Formula	Symmetry	Theory	Remark	Result
MoF5 (molybdenum pentafluoride)	C2/m	BEEF-vdW	-	magnetic moment 0.00 μB per formula unit
RuAgBa2O6	Pmc21	r2SCAN meta-GGA	-	total spin moment 0.00 μB per formula unit
GaAgSiTe4	I-4	r2SCAN meta-GGA	-	net moment 0.00 μB per formula unit
AlTl2KF6	Fm-3m	r²SCAN+rVV10	-	net magnetic moment 0.00 μB/formula unit
ZnRh2Ni6	C2/m	r2SCAN meta-GGA	-	magnetic moment per formula unit 5.82 μB
Ta2O3Cl4	C2/m	r²SCAN+D4	-	net magnetic moment 0.00 μB per formula unit
GaV2O6	Cm	r²SCAN+U	-	total magnetic moment per formula unit 1.00 μB
Zn2Fe3Se6O24	P-1	r²SCAN+U	the magnetic order is undecided	net moment 14.0 μB/formula unit
Ni2CaSrB2N2	P21/m	r²SCAN+rVV10	-	total magnetic moment per formula unit 0.00 μB
MnFe7N2	I4/mmm	r2SCAN meta-GGA	another spin order may be lower	total magnetic moment 22.61 μB/formula unit
HfLu2Se4	Cmmm	r²SCAN+rVV10	-	total spin moment 0.00 μB/formula unit
ScBeB	P-6m2	r²SCAN+rVV10	-	magnetic moment 0.00 μB per formula unit
epsilon1-copper germanide	-	OFR2	-	net moment 0.00 μB/formula unit
D019 Rh3Mo	P63/mmc	r2SCAN meta-GGA	-	magnetic moment 0.00 μB/formula unit
CuCdPdEu	F-43m	GGA-PBEsol	another spin order may be lower	net moment per formula unit 6.84 μB
Ni5Cr3	Cmmm	optPBE-vdW	doubtful	total magnetic moment per formula unit 2.19 μB
WTaHfB2	P4/mbm	GGA-PBEsol	-	total spin moment 0.00 μB per formula unit
Sn2MgSb2	P-3m1	r²SCAN+rVV10	-	net moment per formula unit 0.00 μB
Sn4BiPTe4	R3m	r2SCAN meta-GGA	-	net magnetic moment 0.00 μB/formula unit
WNaKO4	I-4	HSE06 hybrid DFT	-	net magnetic moment 0.00 μB/formula unit
InMgCaSiSb	P3m1	r²SCANh	-	total spin moment 0.00 μB/formula unit
ZnNiTi2	Pmma	r2SCAN meta-GGA	-	total magnetic moment 0.00 μB/formula unit
Cu4RuTi3	P4/mmm	OFR2	-	total spin moment per formula unit 0.20 μB
Ca4SrBa3Si4	Pm	r2SCAN meta-GGA	-	net moment per formula unit 0.00 μB
FeCrCl4	Cm	DFT-LDA	another spin order may be lower	magnetic moment per formula unit 7.88 μB
Cd5Cs2Te6	P-4m2	HSEsol	-	net magnetic moment 0.00 μB per formula unit
SnTiS3	P21/c	r²SCAN+rVV10	-	total spin moment per formula unit 0.00 μB
LiHF2	R-3m	HSE06 hybrid DFT	-	magnetic moment 0.00 μB/formula unit
RbAgTe	P213	GGA-PBEsol	-	net magnetic moment 0.00 μB per formula unit
pyrite-type MgTe2	Pa-3	r2SCAN meta-GGA	-	magnetic moment 0.00 μB per formula unit
Cu4MnY2As3	P-4m2	GGA-PBEsol	another spin order may be lower	magnetic moment 3.69 μB/formula unit
CoFe2Ag3O6	C2/m	PBE+U	-	magnetic moment 0.00 μB per formula unit